First-principles data

At the r²SCAN level, Co2Fe2Y (I4/mmm) shows an imaginary part of the interband dielectric function at 0.5 eV of 39, an imaginary part of the interband dielectric function at 0.75 eV of 42, an imaginary part of the interband dielectric function at 1 eV of 29, an imaginary part of the interband dielectric function at 1.25 eV of 24, an imaginary part of the interband dielectric function at 1.5 eV of 23 and an imaginary part of the interband dielectric function at 2 eV of 25.
According to HSE, the (101) surface of CuInGa4Se8 (P-42m) (ending in Se over Se and Ga, from the bulk band edges) has a valence band maximum below the vacuum level of 6.00 eV.
At the r²SCAN level, Al5MnY (P4/mmm) shows a ΔHf of -0.31 eV/atom.
At the derived from DFT (r2SCAN) level, Bi2MoO6 (Cmce) shows an Eg (r2SCAN starting point of G0W0) of 0.45 eV.
According to r²SCAN, Ga7Al2 (P-31m) has an unscreened intraband plasma energy of 10.96 eV, a lowest plasmon energy ħω_pl of 14.10 eV, a negative of the ratio of the real to the imaginary part of the permittivity at 633 nm of 4.1, a solar absorptivity of the opaque material of 6 %, a light transmittance τv of a 10 nm layer of 8 % and a width of the photon-energy range with hyperbolic dispersion of 0.00 eV.
According to r²SCAN, the (11-2) surface plane of α-AlCaF5 has a valence band maximum below the vacuum level of 8.84 eV.
At the r2SCAN+U level, CoO6PbSe2 (Pna21) shows a C44 of 37.7 GPa, a C55 of 33.1 GPa and a C66 of 29.0 GPa.
At the r²SCAN level, the (310) surface plane of Co8La3 (Im-3m) shows a work function φ of 2.72 eV.